Simulation summary

Sc2SnC (space group R-3m) by r2SCAN → Sc 3d projected DOS at the Fermi level (states/eV per Sc atom) 0.54, Sn 5s projected DOS at the Fermi level (states/eV per Sn atom) 0.030, Sn 5p projected DOS at the Fermi level (states/eV per Sn atom) 0.30, C 2p projected DOS at the Fermi level (states/eV per C atom) 0.019
CSb<sub>2</sub>Ti<sub>6</sub> (space group I4/mmm, no. 139) by r2SCAN → Ti 3d projected DOS at the Fermi level (states/eV per Ti atom) 0.85, C 2p projected DOS at the Fermi level (states/eV per C atom) 0.097, Sb 5s projected DOS at the Fermi level (states/eV per Sb atom) 0.009, Sb 5p projected DOS at the Fermi level (states/eV per Sb atom) 0.069
Sc4CN (space group P2/m) by r2SCAN → Sc 3d projected DOS at the Fermi level (states/eV per Sc atom) 0.86, C 2p projected DOS at the Fermi level (states/eV per C atom) 0.049, N 2p projected DOS at the Fermi level (states/eV per N atom) 0.025
CrO<sub>6</sub>RhTi (space group P4<sub>2</sub>nm, no. 102) by r2SCAN+U → Cr 3d projected DOS at the Fermi level (states/eV per Cr atom) 0.28, Rh 4d projected DOS at the Fermi level (states/eV per Rh atom) 0.49, Ti 3d projected DOS at the Fermi level (states/eV per Ti atom) 0.086, O 2p projected DOS at the Fermi level (states/eV per O atom) 0.11
TiCoAl (space group Pnma) by r2SCAN → Ti 3d projected DOS at the Fermi level (states/eV per Ti atom) 0.74, Co 3d projected DOS at the Fermi level (states/eV per Co atom) 0.43, Al 3p projected DOS at the Fermi level (states/eV per Al atom) 0.25
AsCrO<sub>3</sub>ScSr<sub>2</sub> (space group P4/nmm, no. 129) by r2SCAN → Sr 4d projected DOS at the Fermi level (states/eV per Sr atom) 0.046, Sc 3d projected DOS at the Fermi level (states/eV per Sc atom) 0.010, Cr 3d projected DOS at the Fermi level (states/eV per Cr atom) 1.05, As 4s projected DOS at the Fermi level (states/eV per As atom) 0.020, As 4p projected DOS at the Fermi level (states/eV per As atom) 0.51, O 2p projected DOS at the Fermi level (states/eV per O atom) 0.014
InLa<sub>2</sub>RhZn (space group P2<sub>1</sub>/m, no. 11) by r2SCAN → La 5d projected DOS at the Fermi level (states/eV per La atom) 0.55, La 4f projected DOS at the Fermi level (states/eV per La atom) 0.068, Rh 4d projected DOS at the Fermi level (states/eV per Rh atom) 0.23, Zn 3d projected DOS at the Fermi level (states/eV per Zn atom) 0.009, In 5s projected DOS at the Fermi level (states/eV per In atom) 0.013, In 5p projected DOS at the Fermi level (states/eV per In atom) 0.52
BaCd<sub>2</sub>F<sub>7</sub> (space group I4/mmm, no. 139) by r2SCAN → Ba 5d projected DOS at the Fermi level (states/eV per Ba atom) 0.006, Cd 4d projected DOS at the Fermi level (states/eV per Cd atom) 0.31, F 2p projected DOS at the Fermi level (states/eV per F atom) 1.11
AlCa<sub>2</sub>Ge<sub>3</sub>Zn<sub>4</sub> (space group P-4m2, no. 115) by r2SCAN → Ca 3d projected DOS at the Fermi level (states/eV per Ca atom) 0.17, Zn 3d projected DOS at the Fermi level (states/eV per Zn atom) 0.011, Al 3p projected DOS at the Fermi level (states/eV per Al atom) 0.26, Ge 4s projected DOS at the Fermi level (states/eV per Ge atom) 0.029, Ge 4p projected DOS at the Fermi level (states/eV per Ge atom) 0.25
PSeY<sub>2</sub> (space group I4<sub>1</sub>/amd, no. 141) by r2SCAN → Y 4d projected DOS at the Fermi level (states/eV per Y atom) 0.53, P 3p projected DOS at the Fermi level (states/eV per P atom) 0.074, Se 4p projected DOS at the Fermi level (states/eV per Se atom) 0.061
GaRhSc<sub>2</sub> (space group P4/mmm, no. 123) by r2SCAN → Sc 3d projected DOS at the Fermi level (states/eV per Sc atom) 0.51, Rh 4d projected DOS at the Fermi level (states/eV per Rh atom) 0.55, Ga 4s projected DOS at the Fermi level (states/eV per Ga atom) 0.043, Ga 4p projected DOS at the Fermi level (states/eV per Ga atom) 0.28
GaLaNiPRh (space group P4/nmm, no. 129) by r2SCAN → La 5d projected DOS at the Fermi level (states/eV per La atom) 0.74, La 4f projected DOS at the Fermi level (states/eV per La atom) 0.12, Ni 3d projected DOS at the Fermi level (states/eV per Ni atom) 1.04, Rh 4d projected DOS at the Fermi level (states/eV per Rh atom) 0.61, Ga 4s projected DOS at the Fermi level (states/eV per Ga atom) 0.074, Ga 4p projected DOS at the Fermi level (states/eV per Ga atom) 0.55